First-principles data

1. HgAl₂SiAs₄ in I-4, (100) surface plane: r²SCAN+rVV10 γ_surf 0.78 J/m²
2. Nb2CP in P63/mmc, (10-11) surface: r2SCAN meta-GGA γ_surf 2.12 J/m²
3. Ti2CuAl3 in R-3m, (02-21) surface: r2SCAN meta-GGA γ_surf 1.79 J/m²
4. Ti5Si4 in P41212, (101) surface: r2SCAN meta-GGA γ_surf 2.09 J/m²